First-principles data

Formula; Symmetry; Method; Lattice constant a [Å]; Lattice constant b [Å]; Lattice constant c [Å]
HfGeSiN₄; I2₁2₁2₁; DFT (r2SCAN); 6.070; 6.937; 7.388